layered LiCoO2 in R-3m; HSE06 hybrid DFT; calculated direct band gap: 4.32 eV
monoclinic Y3RuI3 in P21/m; HSE06 hybrid DFT; calculated direct band gap: 0.19 eV
monoclinic LiCuSnSe3 in Cm; HSE06 hybrid DFT; calculated direct band gap: 0.89 eV; volumetric mass density: 4.80 g/cm^3; decomposition energy (negative if stable): 6 meV per atom
monoclinic PdSCl in C2/m; r²SCAN+rVV10; calculated direct band gap: 1.21 eV
orthorhombic Pb2BiVO6 in Cmc21; HSE06 hybrid DFT; calculated direct band gap: 3.98 eV
orthorhombic ReCoGa4 in F222; r2SCAN meta-GGA; calculated direct band gap: 1.15 eV
rhombohedral PbTiO3 (lead titanate) in R-3c; HSE06 hybrid DFT; calculated direct band gap: 2.66 eV
monoclinic ScCrF5 in C2/c; r²SCAN+U+rVV10; calculated direct band gap: 3.06 eV